| Formula | System | Method | Remark | Site-to-site spread (1σ) of the (+3/+2) transition level above the valence band maximum [eV] | Site-to-site spread (1σ) of the (+2/+1) transition level above the valence band maximum [eV] | Site-to-site spread (1σ) of the (+3/+1) transition level above the valence band maximum [eV] |
|---|---|---|---|---|---|---|
| amorphous Si3N4 | interstitial B | HSE06 | this method failed its lab check in oxides; a learned potential made the glass | 0.79 | 0.48 | 0.58 |